DFT results

When C15 ZrCo2 is calculated with DFT-PBE, the conventional cell volume (Z = 8) is 328.3 Å³.

We ran DFT (r2SCAN) on La1 P3 Zn3 [P63/mmc, no. 194] and found that its unit cell volume (Z = 2) is 286.6 Å³.

When Bi1 Ca1 Pd6 [P4/mmm, no. 123] is calculated with DFT (r2SCAN), the unit-cell volume is 137.0 Å³ and the number of atoms in the cell is 8.

We ran r2SCAN+rVV10 on Nb2 Te1 [P4/nmm, no. 129] and found that its unit cell volume (6 atoms) is 129.5 Å³ and its volume per atom is 21.59 Å³.

When As1 Ga1 In3 N3 [P3m1, no. 156] is calculated with GFN1-xTB (tight binding), the unit cell volume is 144.2 Å³, the number of formula units Z is 1 and the volume per atom is 18.02 Å³.

We ran DFT-PBEsol on Mn1 Na2 O4 Rb1 [I-4, no. 82] and found that its unit cell volume (16 atoms) is 269.6 Å³ and its volume per atom is 16.85 Å³.

We ran DFT-PBE on Ge2 Ni1 Si2 Ti1 [C2, no. 5] and found that its volume of the unit cell is 177.2 Å³ and its number of formula units Z is 2.

When Ti [Fm-3m, no. 225] is calculated with optB86b-vdW, the volume of the conventional unit cell (4 atoms) is 67.54 Å³.

When Mg2ZnSSeTe [C2] is calculated with DFT (r2SCAN), the unit cell volume is 621.7 Å³ and the number of atoms in the cell is 24.

We ran DFT (r2SCAN) on KMg(CO3)(HCO3) [P1, no. 1] and found that its volume of the unit cell (Z = 1) is 134.8 Å³.

When Al2 Ba2 Mg1 Sb4 [C2/m, no. 12] is calculated with r2SCAN+rVV10, the unit cell volume is 553.1 Å³ and the number of atoms in the cell is 18.

When S1 Se1 W1 [P-3m1, no. 164] is calculated with DFT (LDA), the unit cell volume (Z = 2) is 109.7 Å³.

We ran SevenNet-0 (machine-learned potential) on K2 O4 Rb1 Re1 [I-4, no. 82] and found that its unit cell volume is 333.2 Å³, its number of formula units Z is 2 and its volume per atom is 20.83 Å³.

When Cu1 Nb13 O33 [C2/m, no. 12] is calculated with hybrid DFT (HSE06), the conventional cell volume is 1321 Å³ and the number of formula units Z is 2.

We ran SevenNet-l3i5 (machine-learned potential) on Al3 N4 Sc1 [P3m1, no. 156] and found that its volume of the unit cell (8 atoms) is 92.99 Å³ and its volume per atom is 11.62 Å³.

When LiH5C3O4 [P21/c, no. 14] is calculated with rev-vdW-DF2, the cell volume V is 449.8 Å³, the number of formula units Z is 4 and the volume per atom is 8.650 Å³.

We ran MACE-MPA-0 (machine-learned potential) on C1 N3 Ta2 Ti2 [Pm, no. 6] and found that its volume of the conventional unit cell (Z = 1) is 84.61 Å³.

We ran BEEF-vdW on 2H-TaS2 [P63/mmc, no. 194] and found that its unit cell volume (6 atoms) is 126.3 Å³.

We ran DFT (r2SCAN) on Ca2 In3 Sn4 [C2/m, no. 12] and found that its conventional cell volume (18 atoms) is 486.2 Å³ and its volume per atom is 27.01 Å³.

When HgBeZn2S2Se2 [P2] is calculated with DFT-PBEsol, the cell volume (Z = 1) is 165.4 Å³ and the volume per atom is 20.67 Å³.

When Al3 C1 O2 [P3, no. 143] is calculated with r2SCAN+rVV10, the unit-cell volume (Z = 12) is 743.0 Å³.

When Br3 Cl1 Cs2 Ge2 I2 [P1, no. 1] is calculated with PET-OMat-S+D3(BJ) (machine-learned potential), the volume of the conventional unit cell is 375.3 Å³ and the number of atoms in the cell is 10.

When Ge3Si [R3m] is calculated with rMS-RPBEl, the unit cell volume (hexagonal axes) is 268.8 Å³, the number of atoms in the cell is 12 and the volume per atom is 22.40 Å³.

When CuZr [Cm] is calculated with PET-OMat-S (machine-learned potential), the volume of the conventional unit cell (Z = 8) is 279.7 Å³.

We ran r2SCAN+U on Ba2 Cr1 O4 [C2/m, no. 12] and found that its unit-cell volume (Z = 4) is 480.2 Å³ and its volume per atom is 17.15 Å³.

When hexagonal diamond Si is calculated with DFT (r2SCAN), the conventional cell volume (4 atoms) is 80.65 Å³.

We ran PET-OMat-S (machine-learned potential) on As1 Nb2 P7 Ta2 [P1, no. 1] and found that its conventional cell volume is 198.0 Å³ and its number of atoms in the cell is 12.

When Al1 Ga5 Mn6 [Cmmm, no. 65] is calculated with DFT (r2SCAN), the unit cell volume (24 atoms) is 337.9 Å³ and the volume per atom is 14.08 Å³.

We ran DFT-PBEsol on Al1 O6 Sc3 [R3, no. 146] and found that its cell volume (hexagonal axes, Z = 3) is 322.1 Å³.

When LiMgPdSn-type MnCoNiAl is calculated with DFT (r2SCAN), the unit cell volume is 188.2 Å³ and the number of atoms in the cell is 16.

We ran ADP (force field) on bcc Ta and found that its unit-cell volume is 36.07 Å³ and its number of atoms in the cell is 2.

When As2 Na1 Rb1 Zn2 [P-3m1, no. 164] is calculated with PET-OMat-S (machine-learned potential), the unit cell volume is 156.4 Å³ and the number of atoms in the cell is 6.